First-principles data

| compound | space group | theory | remark | theoretical total extent of surface states into the band gap [eV] | theoretical extent of occupied surface states into the band gap [eV] | theoretical in-gap extent of unoccupied surface states below the bulk CBM [eV] |
|---|---|---|---|---|---|---|
| orthorhombic ZnBe3Se4 | Amm2 | a search for surface states (r²SCAN+rVV10) | may differ on a face or cut of like energy | 0.24 | 0.00 | 0.24 |